Simulation summary

rhombohedral Na2S5 (space group R-3, No. 148) by DFT-r2SCAN => formation energy -0.52 eV/atom [experiment: Na2S5 (Pnma): formation enthalpy = -410 kJ/mol (298.15 K)]
tetragonal PbPt2Y2Gd3 (space group I-42m, No. 121) by DFT-r2SCAN => formation energy -0.93 eV/atom
GdZnPO (space group R-3m) by DFT-HSE06 => formation energy -1.96 eV/atom
cubic IrMgLi2 (space group F-43m, No. 216) by DFT-PBE => formation energy -0.15 eV/atom
orthorhombic Ti3NaN4 (space group Pmmm, No. 47) by DFT-r2SCAN => formation energy -1.50 eV/atom
NdAu4Sb12 (space group Im-3) by DFT-r2SCAN => formation energy -0.05 eV/atom
tetragonal Ga3Si5P2 (space group I-4m2, No. 119) by DFT-r2SCAN => formation energy -0.16 eV/atom
tetragonal Al2Ir5Zr (space group P4/mmm, No. 123) by DFT-r2SCAN => formation energy -0.89 eV/atom
TlIrSe2 (space group R-3m) by r²SCAN+rVV10 => formation energy -0.34 eV/atom
tetragonal Au6MgSb (space group P4/mmm, No. 123) by r²SCAN+rVV10 => formation energy -0.15 eV/atom
triclinic NbLiCs2S4 (space group P-1, No. 2) by HSEsol => formation energy -1.38 eV/atom
tetragonal Pt4Te3S (space group I-42m, No. 121) by DFT-PBEsol (remark: doubtful) => formation energy -0.19 eV/atom